DFT results

Within HSE06+D3, a sheet of Pt2S3Se (space group P21/m) (2 layers) is found to have an energy of cleavage of 0.34 J m⁻². A 2D form of Co2Te2ClBr (space group #25) (2-layer) was studied in r²SCAN+rVV10, where its energy of cleavage equals 0.33 J m⁻². A 2D form of TaNi2S3 (space group #11) (2-layer) was studied in rev-vdW-DF2, where its energy of cleavage equals 0.40 J m⁻². A 2D form of LaH2I (space group #164) (2-layer) was studied in r²SCAN+D3(BJ), where its energy of cleavage equals 0.25 J m⁻². Within r²SCAN+D3(BJ), a 2D form of InSbS2Se (space group #11) (2-layer) is found to have an energy of cleavage of 0.47 J m⁻². Within CHGNet 0.3.0+D3(BJ) (machine-learned potential), a 2D form of NaH3O2 (space group #61) (2-layer) is found to have an energy of cleavage of 0.42 J m⁻².